DFT results

With PBEsol+DMFT, we obtain for Co2Ni3 (space group C2/m, monoclinic) an electronic heat capacity coefficient γ of 121.50 mJ/(mol K²). With r2SCAN+rVV10, we obtain for LaBiTe (space group P4/nmm) an energy above hull of 0.0 meV/atom, a cohesive energy of 4.53 eV/atom, a states at Fermi level of 0.14 per eV per atom, an unenhanced Sommerfeld coefficient of 0.99 mJ/(mol K²), a density of 8.09 g/cm³ and a formation energy with spin-orbit coupling of -1.432 eV/atom. Calculations on HfFe2 (space group Fd-3m, cubic) with PBEsol+DMFT yield an electronic heat capacity coefficient γ of 27.822 mJ/(mol K²). With r2SCAN+rVV10, we obtain for Li2Cu2TiTe4 (space group C2/m, monoclinic) an energy above hull of 85 meV/atom, a cohesive energy of 3.57 eV/atom, a states at Fermi level of 0.16 per eV per atom, an unenhanced Sommerfeld coefficient of 3.33 mJ/(mol K²), a density of 5.78 g/cm³ and a formation energy with spin-orbit coupling of -0.626 eV/atom.